Calculations on LaGeBi [Cmcm] with phonons alone in PBEsol, at 300 K, with spin-orbit coupling yield a ρph(300 K) with SOC of 29.03 micro-ohm cm and an electron mean free path λ at 300 K (with SOC) of 8.7 nm.